DFT results

AgMg2AlTe4 in I-42m, Ag on Mg's site, in the growth that favours it most by r2SCAN+rVV10 with HSE06 band edges (remark: further charges may be stable) => defect formation energy of the 0 charge state for EF at the valence band edge 0.73 eV, defect formation energy of the -1 charge state for EF at the valence band edge 1.39 eV